Simulation summary

revTPSS predicts that rutile NiF2 in P42/mnm (remark: in its own antiferromagnetic order) has a net moment of 0.00 μB/formula unit.
r2SCAN+U predicts that NaVMoCl6 in R3, no. 146 (remark: the magnetic order is undecided) has a magnetic moment of 0.00 μB per formula unit.
DFT (LDA) gives Ti4CrWGa4 in P4/m, no. 83 (remark: another spin order may be lower) a magnetic moment per formula unit of 2.25 μB.
DFT (r2SCAN) gives CaBeO2 in I-42d, no. 122 a net moment of 0.00 μB/formula unit.
LDA+U predicts that dicesium plutonium hexachloride in P-3m1, no. 164 has a total magnetic moment per formula unit of 4.00 μB.
DFT-PBE predicts that CdMnS2 in Pmn21 (remark: another spin order may be lower) has a magnetic moment of 5.0 μB/formula unit.
r2SCAN+rVV10 gives Ga2SbS4 in P4/nnc a total spin moment of 0.00 μB/formula unit.
vdW-DF2 gives manganese diiodide in P-3m1, no. 164 (remark: in its own antiferromagnetic order) a magnetic moment of 0.00 μB/formula unit.
DFT (r2SCAN) predicts that Eu2ZnH4Cl2 in C2 has a total magnetic moment per formula unit of 14.00 μB.
GAM predicts that Co2TiAl in P4/mmm, no. 123 (remark: another spin order may be lower) has a total magnetic moment of 1.00 μB per formula unit.
DFT (r2SCAN) gives Ta3Re3Si2B in P-62m a magnetic moment of 0.00 μB per formula unit.
DFT-PBEsol gives ErFe2B2 in I4/mmm (remark: 4f moments left out) a magnetic moment per formula unit of 0.00 μB.